Task: estimate the r2SCAN+rVV10 result for Sc5Bi4 intermetallic (space group #87).
Answer: total spin moment (SOC included) 0.59 μB per formula unit

Task: estimate the DFT-r2SCAN result for ZrSb (zirconium antimonide) (space group #63).
Answer: total spin moment (SOC included) 0.18 μB per formula unit

Task: estimate the DFT-r2SCAN result for Am9O16 (americium oxide) (space group #2).
Answer: total spin moment (SOC included) 47.55 μB per formula unit

Q: What does DFT-r2SCAN give for Sc4Ir3Ga intermetallic (space group #123)?
A: The total spin moment (SOC included) is 0.21 μB per formula unit.

Task: estimate the DFT-r2SCAN result for Y4MgAu intermetallic (space group #216).
Answer: total spin moment (SOC included) 0.46 μB per formula unit

Q: What does DFT-r2SCAN give for Ba3Sr3Ag2Au intermetallic (space group #189)?
A: The total spin moment (SOC included) is 1.05 μB per formula unit.

Task: estimate the DFT-r2SCAN result for V4SnGeC2 (space group #187).
Answer: total spin moment (SOC included) 0.49 μB per formula unit